{"compound": "δ-UO3", "system": "Li interstitial (Li_i), in equilibrium with the phases into which the crystal would decompose", "method": "r²SCAN with HSE06 band edges", "remark": "The perfect crystal gains by a distortion that a defect or a carrier set off in another calculation, so it is probably unstable at 0 K, and these numbers are for the undistorted form", "formation energy (charge +1, Fermi level at VBM) [eV]": -1.95, "formation energy (charge 0, Fermi level at VBM) [eV]": 0.51}
{"compound": "tetragonal AlInCu2Te4", "space_group": "I-42m", "system": "H interstitial (H_i), in the growth that favours it most", "method": "r²SCAN+rVV10 with HSE06 band edges", "formation energy (charge +1, Fermi level at VBM) [eV]": 1.34, "formation energy (charge -1, Fermi level at VBM) [eV]": 2.39}
{"compound": "orthorhombic Ta3La2O8S2", "space_group": "Pnnm", "system": "O-site F (F_O), site 8h at 0.21 0.72 0.25, in the growth that favours it most", "method": "r²SCAN with HSE06 band edges", "remark": "further charges may be stable", "formation energy (charge +1, Fermi level at VBM) [eV]": 0.17, "formation energy (charge 0, Fermi level at VBM) [eV]": 1.21}
{"compound": "tetragonal SnMgCu2Te4", "space_group": "I-4", "system": "Cu antisite on the Mg site (Cu_Mg), in the growth that favours it most", "method": "r²SCAN+rVV10 with HSE06 band edges", "formation energy (charge 0, Fermi level at VBM) [eV]": 0.31, "formation energy (charge -1, Fermi level at VBM) [eV]": 0.35}